Computed values

* ZnCaSrAs₂ in Cmc2₁: r2SCAN+rVV10 and r2SCAN mean longitudinal optical phonon energy 26 meV
* Y₃Ge₅ on a germanium (111) substrate: r²SCAN interface energy 0.332 J/m2